DFT results

According to r²SCAN+rVV10, CdHoCsTe3 (space group Cmcm) has a compression modulus of 22 GPa. According to r²SCANh, BiCdO2Cl (space group P21/m) has a computed band gap Eg of 4.12 eV. At the DFT (r2SCAN) level, TiMnSi (space group P-62m) shows a formation energy from the elements of -0.67 eV/atom. At the DFT (r2SCAN) level, TlCu2O10Se2 (space group C2/m) shows an electric field gradient Vzz at Tl of -4.18 ×10²¹ V/m², a ηQ(Tl) of 0.46, an electric field gradient Vzz at Cu of -17.0 ×10²¹ V/m², a ηQ(Cu) of 0.22, a magnitude of CQ(Cu) of 90.4 MHz and a highest Cu NQR frequency of 45.6 MHz. At the DFT (r2SCAN) level, NiRhCu2 (space group P4mm) shows an Im ε_inter at ħω = 3 eV of 12 and an Im ε_inter at ħω = 5 eV of 5.0. At the DFT (r2SCAN) level, PdRu2V (space group P4/mmm) shows a reflectance at 450 nm of 73 %, a reflectance at 550 nm of 73 %, a reflectance at 633 nm of 71 % and a reflectance at 650 nm of 71 %. According to r²SCAN+rVV10, La4N2Te3 (space group C2/m) (T = 300 K) has a lattice thermal conductivity κL in the a direction of 1.1 W m-1 K-1, a lattice thermal conductivity along [010] of 3.3 W m-1 K-1 and a c-axis lattice thermal conductivity of 1.3 W m-1 K-1. According to hybrid DFT (HSE06), the point defect Re_W in glassy W25O75 (average over sites) (remark: this method missed its lab check; a learned potential made the glass; only 2 of 6 sites gave a value) has a vertical (Franck–Condon) 0 → -1 transition level above the VBM of 3.59 eV and a vertical charge transition level below the CBM, charge 0 to -1 of 0.00 eV. According to hybrid DFT (HSE06), C5H2Cl2N4 (space group P2_12_12_1) has a computed direct gap Eg^dir of 4.33 eV and a computed SOC-corrected band gap of 4.29 eV. According to hybrid DFT (HSE06), the point defect Mn_Si in SiSe2 (space group P2_1/c) (site multiplicity 4, Wyckoff letter e, coordinates 0.34 0.15 0.72) has a donor level (1+/0) above Ev of 0.02 eV, a donor level (1+/0) below Ec of 3.07 eV, an acceptor level (0/1-) above Ev of 1.03 eV, an acceptor level (0/1-) below Ec of 2.06 eV, a double acceptor level (1-/2-) above Ev of 2.16 eV and a double acceptor level (1-/2-) below Ec of 0.93 eV. At the DFT (r2SCAN) level, CoMnB2 (space group Amm2) shows a cell volume per atom of 8.2 Å3/atom. According to DFT (r2SCAN), Nb2EuRa3O9 (space group P-3m1) has a site-resolved magnetic moment (Eu) of 6.44 μ_B and a site-resolved magnetic moment (Nb) of 0.08 μ_B. At the DFT (r2SCAN) level, GeO2 (space group C2) shows a Fröhlich α (electrons) of 1.85, an electron polaron binding energy of 129 meV, a m*_pol (electron) of 0.69 m_0, a Fröhlich α (holes) of 5.82 and an averaged LO-phonon energy ELO of 68 meV. According to hybrid DFT (HSE06), ZnCaSrF6 (space group P-31c) has a computed band gap Eg of 7.79 eV. At the SevenNet-l3i5 (machine-learned potential) level, Ti4C2GeSn (space group P-6m2) shows a lowest optical-branch frequency at the BZ center (negative for an imaginary mode) of 66.36 1/cm. At the DFT (r2SCAN) level, Ru3Co (space group Pmmn) shows a mean Bader atomic volume of cobalt of 10.1 Å3 and a mean Bader atomic volume of ruthenium of 13.7 Å3. At the r²SCAN + SOC level, electron carriers in Pt3Zn2O8 (space group C2/m) shows a thermopower S with 1e+18 carriers/cm³ at 900 K of -764 uV/K, a thermopower S with 1e+19 carriers/cm³ at 900 K of -566 uV/K, a thermopower S with 1e+20 carriers/cm³ at 900 K of -368 uV/K and a thermopower S with 1e+21 carriers/cm³ at 900 K of -172 uV/K. According to hybrid DFT (HSE06), Ga3Ti5 (space group I4/mcm) has a computed band gap Eg of 0.00 eV. At the r²SCAN+rVV10 level, ZnInO4B (space group Pnma) shows a total magnetic moment per atom of 0.00 μ_B/atom. According to DFT (PBEsol), Cs2SrPbBi2 (space group P-4m2) has a lowest optical-branch frequency at the BZ center (negative for an imaginary mode) of 24.40 1/cm. According to SevenNet-0+D3(BJ) (machine-learned potential), SrNa4Te2F2 (space group P4/mmm) (pressurized to 2 GPa) has a cell volume per atom of 25.6 Å3/atom. According to r²SCAN+rVV10, Cs2SiSe2S (space group C2/m) has an electric field gradient Vzz at Si of -2.85 ×10²¹ V/m², a ηQ(Si) of 0.85, an electric field gradient Vzz at S of -12.4 ×10²¹ V/m², a ηQ(S) of 0.57, a magnitude of CQ(S) of 20.7 MHz and a highest S NQR frequency of 10.9 MHz. According to r²SCAN+U, SnV5P6O24 (space group P1) has a total ms (with SOC) of 3.00 μB per formula unit. At the SevenNet-l3i5+D3(BJ) (machine-learned potential) level, Y2SrBaO5 (space group P-1) (ordered P-1 structure with 0% unlike-atom pairs) shows a formation energy from the elements of -3.19 eV/atom.